Formula; Space group; Functional; Remark; Result
monoclinic Ti3Cu2Al4; C2/m, No. 12; DFT (r2SCAN); -; elastic modulus c46 6.2 GPa
orthorhombic Pd2Cu3Zn3; Pmmm, No. 47; DFT (r2SCAN); -; "elastic modulus c11 193 GPa; elastic modulus c12 128 GPa; elastic modulus c13 136 GPa; elastic modulus c22 191 GPa; elastic modulus c23 135 GPa; elastic modulus c33 190 GPa"
SnNb(PO4)2; C2/m; DFT (r2SCAN); -; "elastic modulus c44 54.3 GPa; elastic modulus c55 35.3 GPa; elastic modulus c66 37.0 GPa; elastic modulus c15 -21.8 GPa; elastic modulus c25 -29.0 GPa; elastic modulus c35 -15.4 GPa"
triclinic C12H12N2O2S; P-1, No. 2; r²SCAN+rVV10; -; "elastic modulus c45 3.8 GPa; elastic modulus c46 3.4 GPa; elastic modulus c56 0.9 GPa"
rhombohedral Ca2Y2Pt3; R-3m, No. 166; DFT (r2SCAN); -; "elastic modulus c11 121 GPa; elastic modulus c12 58.1 GPa; elastic modulus c13 52.2 GPa; elastic modulus c33 88.2 GPa; elastic modulus c44 38.4 GPa; elastic modulus c14 8.9 GPa"
L12 VPd3; -; DFT (r2SCAN); -; "elastic modulus c11 240 GPa; elastic modulus c12 148 GPa; elastic modulus c44 111 GPa"
monoclinic CaPt2InSn; P2_1/m, No. 11; DFT (r2SCAN); -; "elastic modulus c44 17.7 GPa; elastic modulus c55 11.4 GPa; elastic modulus c66 6.8 GPa; elastic modulus c15 8.0 GPa; elastic modulus c25 -0.3 GPa; elastic modulus c35 -0.9 GPa"
orthorhombic HfV3B4; Pmm2, No. 25; DFT (r2SCAN); -; "elastic modulus c44 204 GPa; elastic modulus c55 201 GPa; elastic modulus c66 250 GPa"
Ca2Pd3Si2; C2/m; DFT (r2SCAN); -; elastic modulus c46 3.2 GPa
18H-SiC; P3m1, No. 156; DFT (r2SCAN); -; "elastic modulus c11 525 GPa; elastic modulus c12 110 GPa; elastic modulus c13 51.2 GPa; elastic modulus c33 575 GPa; elastic modulus c44 173 GPa; elastic modulus c14 -0.1 GPa"
orthorhombic Ca4BiNSe; Cmcm, No. 63; r²SCAN+rVV10; -; "elastic modulus c11 107 GPa; elastic modulus c12 24.0 GPa; elastic modulus c13 27.3 GPa; elastic modulus c22 105 GPa; elastic modulus c23 24.3 GPa; elastic modulus c33 106 GPa"
tetragonal La2Pt3InGe4; P-4m2, No. 115; DFT (r2SCAN); -; "elastic modulus c11 172 GPa; elastic modulus c12 72.4 GPa; elastic modulus c13 100 GPa; elastic modulus c33 166 GPa; elastic modulus c66 37.3 GPa"
tetragonal Ni6SnTeSe; I4mm, No. 107; DFT (r2SCAN); -; "elastic modulus c11 196 GPa; elastic modulus c12 91.0 GPa; elastic modulus c13 101 GPa; elastic modulus c33 182 GPa; elastic modulus c44 63.5 GPa; elastic modulus c66 59.7 GPa"
monoclinic La8AuZn2; C2/m, No. 12; DFT (r2SCAN); -; "elastic modulus c44 18.8 GPa; elastic modulus c55 8.2 GPa; elastic modulus c66 20.1 GPa; elastic modulus c15 1.1 GPa; elastic modulus c25 -4.9 GPa; elastic modulus c35 0.2 GPa"
monoclinic Ca2Ag2Au3; C2/m, No. 12; DFT (r2SCAN); -; "elastic modulus c11 96.5 GPa; elastic modulus c12 58.7 GPa; elastic modulus c13 51.7 GPa; elastic modulus c22 105 GPa; elastic modulus c23 67.4 GPa; elastic modulus c33 107 GPa"
monoclinic C14H20Cl2N2Na2O7S2; C2, No. 5; r²SCAN+rVV10; -; "elastic modulus c44 8.2 GPa; elastic modulus c55 13.3 GPa; elastic modulus c66 6.8 GPa; elastic modulus c15 0.9 GPa; elastic modulus c25 -0.5 GPa; elastic modulus c35 5.6 GPa"
Ti3Fe; Immm; DFT (r2SCAN); -; "elastic modulus c44 78.1 GPa; elastic modulus c55 72.9 GPa; elastic modulus c66 44.3 GPa"
orthorhombic AuIn4; Ccce, No. 68; DFT (r2SCAN); -; "elastic modulus c11 69.5 GPa; elastic modulus c12 43.9 GPa; elastic modulus c13 43.7 GPa; elastic modulus c22 71.7 GPa; elastic modulus c23 40.3 GPa; elastic modulus c33 67.9 GPa"
Ba4PdPt3; Pmm2; DFT (r2SCAN); -; "elastic modulus c44 21.5 GPa; elastic modulus c55 16.8 GPa; elastic modulus c66 19.4 GPa"
orthorhombic Ca6RuN5; Cmcm, No. 63; DFT (r2SCAN); -; "elastic modulus c11 139 GPa; elastic modulus c12 69.7 GPa; elastic modulus c13 39.3 GPa; elastic modulus c22 139 GPa; elastic modulus c23 40.2 GPa; elastic modulus c33 161 GPa"
triclinic KPr(SO4)2; P-1, No. 2; DFT (r2SCAN); -; "elastic modulus c45 3.4 GPa; elastic modulus c46 -5.1 GPa; elastic modulus c56 -12.0 GPa"
monoclinic BaCO3; P2_1/m, No. 11; DFT (r2SCAN); -; "elastic modulus c11 92.0 GPa; elastic modulus c12 55.0 GPa; elastic modulus c13 39.7 GPa; elastic modulus c22 119 GPa; elastic modulus c23 28.6 GPa; elastic modulus c33 80.3 GPa"
orthorhombic Pd6ZnIn5; Immm, No. 71; DFT (r2SCAN); -; "elastic modulus c11 202 GPa; elastic modulus c12 126 GPa; elastic modulus c13 85.0 GPa; elastic modulus c22 157 GPa; elastic modulus c23 123 GPa; elastic modulus c33 189 GPa"
hexagonal Ag3Zn3Al; P6_3/m, No. 176; DFT (r2SCAN); -; "elastic modulus c11 146 GPa; elastic modulus c12 81.7 GPa; elastic modulus c13 83.4 GPa; elastic modulus c33 163 GPa; elastic modulus c44 39.4 GPa"
V6AuAl; Pm-3; DFT (r2SCAN); -; "elastic modulus c11 271 GPa; elastic modulus c12 76.4 GPa; elastic modulus c44 66.0 GPa"
Rb2C6O4Br2·2H2O; P21/c; r²SCAN+rVV10; -; elastic modulus c46 -3.4 GPa
monoclinic NbSb2; C2/m, No. 12; DFT (r2SCAN); -; elastic modulus c46 9.6 GPa
orthorhombic Cu2F3; Imm2, No. 44; DFT (r2SCAN); -; "elastic modulus c44 5.2 GPa; elastic modulus c55 15.6 GPa; elastic modulus c66 14.3 GPa"
monoclinic RuO(SO4); C2/c, No. 15; DFT (r2SCAN); -; elastic modulus c46 -13.6 GPa
trigonal BaGeRuO6; P312, No. 149; DFT (r2SCAN); elastically unstable; "elastic modulus c11 186 GPa; elastic modulus c12 133 GPa; elastic modulus c13 53.3 GPa; elastic modulus c33 114 GPa; elastic modulus c44 30.6 GPa; elastic modulus c15 26.5 GPa"
Ta6W5Ru; Immm; DFT (r2SCAN); -; "elastic modulus c44 89.6 GPa; elastic modulus c55 124 GPa; elastic modulus c66 90.4 GPa"
YScCr2Si2C; Cm; DFT (r2SCAN); -; elastic modulus c46 11.7 GPa